Q: What does RPA, on RPBE's structures give for a (010)-oriented surface of ErNiSi3 (erbium nickel silicide) (space group #65)?
A: The adsorption energy of H in the RPA is -0.60 eV, the adsorption energy of CO in the RPA is -0.75 eV and the adsorption energy of H less that of CO in the RPA is 0.15 eV.